DFT results

| crystal | space group | method | result |
|---|---|---|---|
| SnSi3O8 | P2/m | PET-OMat-S (machine-learned potential) | cell volume V 109.1 Å³; number of atoms in the cell 12 |
| HfRb2I3Cl3 | Fmm2 | PBE | cell volume V (36 atoms) 1434 Å³ |
| Ga12P10Se2S | Imm2 | r2SCAN | unit-cell volume 1050 Å³; number of formula units Z 2 |
| AlMo2Si3 | C2 | r2SCAN | unit-cell volume (12 atoms) 165.0 Å³ |
| RhV2C | P6_3/mmc | PBEsol | unit cell volume 89.28 Å³; number of formula units Z 2 |
| ZnPt3Ag2 | P4/mmm | HSE06 | cell volume V 93.50 Å³; number of formula units Z 1 |
| MoLi2NaF6 | R3 | r2SCAN+U | unit cell volume (hexagonal axes, Z = 3) 343.5 Å³; volume per atom 11.45 Å³ |
| BiLi7Se2 | C2/m | r2SCAN | conventional cell volume 1109 Å³; number of atoms in the cell 60 |
| Sb4Te | P-3m1 | r2SCAN+D4 | unit-cell volume 472.7 Å³; number of formula units Z 3 |
| ScInGe2O7 | C2 | SevenNet-l3i5 (machine-learned potential) | conventional cell volume (Z = 2) 289.7 Å³ |
| In | Pm-3m | PBE | cell volume V (1 atom) 28.91 Å³ |
| SnAu2Pd2 | Imma | r2SCAN | conventional cell volume (20 atoms) 352.4 Å³; volume per atom 17.62 Å³ |
| Ga2ScYO6 | P-3m1 | PBEsol | unit cell volume (10 atoms) 116.3 Å³; volume per atom 11.63 Å³ |
| ZnCs2Ge3S8 | P2_1/c | PBE | unit cell volume (56 atoms) 1732 Å³ |
| Ni2Pd3 | P-1 | r2SCAN | unit cell volume 134.7 Å³; number of formula units Z 2 |
| BaMn2O3 | Immm | r2SCAN+rVV10 | volume of the unit cell (Z = 2) 165.4 Å³ |